Mobile electrons in RhTeCl (C2/m) was studied in HSE06 + SOC, where its maximum S²σ/τ at 300 K equals 27 ×10¹⁰ W/(m K² s), its maximum S²σ/τ at 600 K equals 67 ×10¹⁰ W/(m K² s) and its maximum S²σ/τ at 900 K equals 93 ×10¹⁰ W/(m K² s).

P-type transport in PtSeS (P3m1) was studied in HSE06 + SOC, where its maximum S²σ/τ at 300 K equals 6.8 ×10¹⁰ W/(m K² s), its maximum S²σ/τ at 600 K equals 23 ×10¹⁰ W/(m K² s) and its maximum S²σ/τ at 900 K equals 44 ×10¹⁰ W/(m K² s).

P-type transport in W2NaK3O8 (C2/c) was studied in r2SCAN + SOC (remark: The holes are so heavy that they may hop rather than move in bands, which the calculation assumes), where its maximum S²σ/τ at 300 K equals 9.5 ×10¹⁰ W/(m K² s), its maximum S²σ/τ at 600 K equals 9.6 ×10¹⁰ W/(m K² s) and its maximum S²σ/τ at 900 K equals 8.9 ×10¹⁰ W/(m K² s).

Mobile electrons in AlNa3P2 (Ibam) was studied in HSE06 + SOC, where its maximum S²σ/τ at 300 K equals 8.2 ×10¹⁰ W/(m K² s), its maximum S²σ/τ at 600 K equals 26 ×10¹⁰ W/(m K² s) and its maximum S²σ/τ at 900 K equals 48 ×10¹⁰ W/(m K² s).

Within DFT-HSE06, electrons in KHoS2 (R-3m) is found to have a maximum S²σ/τ at 300 K of 12 ×10¹⁰ W/(m K² s), a maximum S²σ/τ at 600 K of 34 ×10¹⁰ W/(m K² s) and a maximum S²σ/τ at 900 K of 62 ×10¹⁰ W/(m K² s).

P-type transport in Zn4TeSe2S (I-42m) was studied in r2SCAN + SOC, where its maximum PF/τ at 300 K with a Seebeck coefficient of at least 100 μV/K in magnitude equals 6.9 ×10¹⁰ W/(m K² s) and its maximum PF/τ at 600 K with a Seebeck coefficient of at least 100 μV/K in magnitude equals 23 ×10¹⁰ W/(m K² s).

Within HSE06 + SOC, p-type transport in Zr7Ca2O16 (R-3) is found to have a maximum S²σ/τ at 300 K of 6.8 ×10¹⁰ W/(m K² s), a maximum S²σ/τ at 600 K of 12 ×10¹⁰ W/(m K² s) and a maximum S²σ/τ at 900 K of 15 ×10¹⁰ W/(m K² s).

Within r2SCAN + SOC, mobile electrons in Ga2Cu2SeS3 (C2) is found to have a maximum PF/τ at 900 K with a Seebeck coefficient of at least 100 μV/K in magnitude of 7.5 ×10¹⁰ W/(m K² s).

Mobile electrons in Bi2Sr4O (P2_1/m) was studied in HSE06 + SOC, where its maximum PF/τ at 300 K with a Seebeck coefficient of at least 100 μV/K in magnitude equals 0.84 ×10¹⁰ W/(m K² s), its maximum PF/τ at 600 K with a Seebeck coefficient of at least 100 μV/K in magnitude equals 2.9 ×10¹⁰ W/(m K² s) and its maximum PF/τ at 900 K with a Seebeck coefficient of at least 100 μV/K in magnitude equals 7.4 ×10¹⁰ W/(m K² s).

Within r2SCAN + SOC, electrons in ScAlO3 (P21/m) is found to have a maximum S²σ/τ at 300 K of 9.0 ×10¹⁰ W/(m K² s), a maximum S²σ/τ at 600 K of 17 ×10¹⁰ W/(m K² s) and a maximum S²σ/τ at 900 K of 24 ×10¹⁰ W/(m K² s).

Within HSE06 + SOC, holes in Mg5ZnN4 (Pmmn) is found to have a maximum S²σ/τ at 300 K of 26 ×10¹⁰ W/(m K² s), a maximum S²σ/τ at 600 K of 46 ×10¹⁰ W/(m K² s) and a maximum S²σ/τ at 900 K of 58 ×10¹⁰ W/(m K² s).

Mobile electrons in Zn2CaN2 (P-3m1) was studied in r2SCAN + SOC, where its maximum S²σ/τ at 300 K equals 1.6 ×10¹⁰ W/(m K² s), its maximum S²σ/τ at 600 K equals 4.3 ×10¹⁰ W/(m K² s) and its maximum S²σ/τ at 900 K equals 7.7 ×10¹⁰ W/(m K² s).